Formula	Symmetry	Theory	Unit cell volume (Z = 2) [Å³]
ZnP3	Pmmn, No. 59	r2SCAN	148.3